- lanthanum cobalt indium telluride (LaCoIn2Te) in P4/mmm, #123: r²SCAN+rVV10 absorption cross section per unit volume of a small sphere in water from 400 to 700 nm 7.7 μm²/μm³, absorption cross section per unit volume of a small sphere in water from 700 to 1350 nm 2.3 μm²/μm³
- calcium platinum silicide (Ca10Pt7Si3) in P63/mcm, #193: r2SCAN absorption cross section per unit volume of a small sphere in water from 400 to 700 nm 26 μm²/μm³, absorption cross section per unit volume of a small sphere in water from 700 to 1350 nm 4.9 μm²/μm³